Calculated properties

[r2SCAN+rVV10] Np1 Pu2 Rb3 Te6 in C2/m, no. 12: total magnetic moment per atom = 0.00 μB per atom
[r2SCAN+U] FeV2O6 in P21/c (remark: the magnetic order is undecided): total magnetic moment per atom = 0.00 μB per atom
[PBEsol+SOC] (100) Cr2 Gd1 Si2 surface in I4/mmm, no. 139, 3.8 Å slab (remark: doubtful): total magnetic moment per atom = 1.50 μB per atom
[PBE+U] SrCu3V4O12 in C2/m: total magnetic moment per atom = 0.05 μB per atom
[DFT (r2SCAN)] ScTa2O6 in P321: total magnetic moment per atom = 0.11 μB per atom
[DFT (r2SCAN)] Al2 Eu1 O8 Si2 in P-3c1, no. 165: total magnetic moment per atom = 0.54 μB per atom
[r2SCANh] zinc germanium nitride in P-4m2, no. 115: total magnetic moment per atom = 0.00 μB per atom
[DFT (r2SCAN)] Co9 Mn1 Nb2 in P4/mmm, no. 123: total magnetic moment per atom = 1.09 μB per atom
[DFT (r2SCAN)] HfMo2 in Fd-3m: total magnetic moment per atom = 0.00 μB per atom
[r2SCAN+rVV10] MgRh6GeAs3 in P-6m2: total magnetic moment per atom = 0.00 μB per atom
[DFT (r2SCAN)] Ba2Sb7I in P213: total magnetic moment per atom = 0.00 μB per atom
[DFT (r2SCAN)] Ga2 Se3 Sn1 in P3m1, no. 156: total magnetic moment per atom = 0.00 μB per atom
[r2SCAN+rVV10] NaCePdSe3 in P21/m: total magnetic moment per atom = 0.00 μB per atom
[DFT (r2SCAN)] Ca1 O6 Pt3 in Cmmm, no. 65: total magnetic moment per atom = 0.00 μB per atom
[r2SCAN+rVV10] AgTaF6 in R-3: total magnetic moment per atom = 0.00 μB per atom
[r2SCAN+rVV10] Ga1 Pt2 Sb1 in P-6m2, no. 187: total magnetic moment per atom = 0.00 μB per atom